{"formula": "Ag3Al3AuSb", "sg": "Pmm2", "xc": "DFT-PBEsol", "cell volume [Å³]": 145.5, "number of formula units Z": 1, "volume per atom [Å³]": 18.19}